DFT results

cubic CoGe₂ in #225 by DFT-LDA => wavenumber of the lowest-lying optical phonon at the Brillouin zone centre (negative if imaginary) 180.6 cm-1
triclinic AuSO₄ in #2 by r2SCAN+rVV10 => E_form -0.88 eV/atom
8H-SiC in P63mc by r2SCAN meta-GGA => temperature derivative of thermal pressure in the a direction at 300 K 1.6 MPa/K, temperature derivative of thermal pressure in the b direction at 300 K 1.6 MPa/K, c-axis thermal pressure coefficient at 300 K 1.6 MPa/K
monoclinic Tl₂HgI₂F₂ in #12 by r2SCAN+rVV10 => effective electron mass in the b direction 0.77 m₀, effective electron mass at 12° to the ab-plane normal 3.6 m₀, electron effective mass along a direction 12° from [100] 4.5 m₀
tetragonal CrSnRuO₆ in #102, absolute temperature 300 K by r2SCAN+U => phonon frequency at which cumulative κ_lat reaches 50% of the total 81 cm-1, phonon frequency at which cumulative κ_lat reaches 90% of the total 186 cm-1
monoclinic Ag₂SiSe₃ in #14, electrons by HSE06+SOC => peak thermoelectric power factor per relaxation time at 300 K 1.7 ×10¹⁰ W/(m K² s), peak thermoelectric power factor per relaxation time at 600 K 4.6 ×10¹⁰ W/(m K² s), peak thermoelectric power factor per relaxation time at 900 K 12 ×10¹⁰ W/(m K² s)
I4/mmm Sr4As2O(101) on P42/mnm MgF2(100) by r2SCAN+rVV10 with HSE06 band edges => valence band offset Ev(Sr₄As₂O) − Ev(MgF₂) 6.70 eV, conduction band offset Ec(Sr₄As₂O) − Ec(MgF₂) -1.19 eV
trigonal HfPt₂S₂Se₄ in #156 by rVV10 => wavenumber of the lowest-lying optical phonon at the Brillouin zone centre (negative if imaginary) 22.01 cm-1
monoclinic In₄SSeTe₄ in #6, fixed Sb₄SSeTe₄ cell by r2SCAN+D3(BJ) => wavenumber of the lowest-lying optical phonon at the Brillouin zone centre (negative if imaginary) -31.19 cm-1
tetragonal Ca₄Zn in #114 by r2SCAN meta-GGA => E_form -0.07 eV/atom
tetragonal TiSb₂(110)/α-SnWO₄(010) by r2SCAN+rVV10 with HSE06 band edges (remark: this method failed a lab check: a barrier's change between two metals on one substrate) => n-type barrier height 0.68 eV, p-type barrier height 1.10 eV
orthorhombic Co₃Fe₃Cu₂ in #65 by HSE06 hybrid DFT (remark: doubtful: the cell isn't fully relaxed) => calculated band-gap energy 0.00 eV